First-principles data

r²SCAN+rVV10 with HSE06 band edges predicts that the point defect H_i in Al3AgAs2Te2 (space group #115) has a transition level above valence band (+1/-1) of 0.31 eV and a transition level below conduction band (+1/-1) of 1.22 eV.
r²SCAN+rVV10 with HSE06 band edges gives interstitial Se in Cd4SeS3 (space group Pmn21) a transition level above valence band (+2/+1) of 0.26 eV, a transition level below conduction band (+2/+1) of 1.78 eV, a transition level above valence band (+1/0) of 0.61 eV and a transition level below conduction band (+1/0) of 1.43 eV.